Simulation summary

When the 119Sn Mössbauer spectrum of alpha-HC(NH2)2SnI3 [Amm2] is calculated with r²SCAN, the isomer shift against CaSnO3 or SnO2 (Sn) is 3.81 mm/s, the quadrupole splitting (Sn) is -0.31 mm/s, the field gradient Vzz (Sn) is 3.63 ×10²¹ V/m² and the field gradient's asymmetry (Sn) is 0.35.
When Na3Hg2PdO6 [C2/m] is calculated with r²SCAN, the formation energy is -0.9 eV per atom.